Calculated properties

Compound; Space group; Theory; Result
In9 S8; R3m; r2SCAN+rVV10; volume of the unit cell (hexagonal axes, Z = 3) 1495 Å³
antifluorite dimagnesium carbide; -; PET-OMat-S (machine-learned potential); volume of the unit cell (12 atoms) 163.1 Å³
CuAu; P-3m1; PBEsol; "volume of the unit cell 58.28 Å³; number of atoms in the cell 4"
Ba1 Bi2 Pd2; P2₁/m; r2SCAN; "volume of the unit cell 265.2 Å³; number of atoms in the cell 10"
indium selenide chloride; Pmmn; rev-vdW-DF2; volume of the unit cell (6 atoms) 157.9 Å³
γ-molybdenum monocarbide; P-6m2; PET-OMat-S (machine-learned potential); "volume of the unit cell 20.79 Å³; number of atoms in the cell 2"
Ga4 La1 Ti1; P6/mmm; PBEsol; "volume of the unit cell 113.6 Å³; number of atoms in the cell 6; volume per atom 18.94 Å³"
S4 Ta1 V1; P-1; MACE-MPA-0 (machine-learned potential); "volume of the unit cell (Z = 4) 451.0 Å³; volume per atom 18.79 Å³"
As2 Cu4 O9; Pnma; r2SCAN+U; "volume of the unit cell 734.4 Å³; number of formula units Z 4"
Ta3MoS8; R3m; r2SCAN+rVV10; "volume of the unit cell (hexagonal axes) 689.4 Å³; number of formula units Z 3"
Ge1 Ni2 Pt2 Zn3; P4/mmm; r2SCAN; volume of the unit cell (8 atoms) 104.6 Å³
Ru6GeSi2; P-6; PBEsol; volume of the unit cell (Z = 1) 121.8 Å³
Mg2Pb; Fm-3m; r2SCAN; "volume of the unit cell 317.7 Å³; number of formula units Z 4"
C5 Ru1 Se5; C2/c; r2SCAN+rVV10+SOC; "volume of the unit cell 1117 Å³; number of formula units Z 4"
ScInTe3; Pnma; r2SCAN; "volume of the unit cell (20 atoms) 694.4 Å³; volume per atom 34.72 Å³"
Nd2Zr2O7; Fd-3m; r2SCAN+rVV10; "volume of the unit cell 1219 Å³; number of formula units Z 8"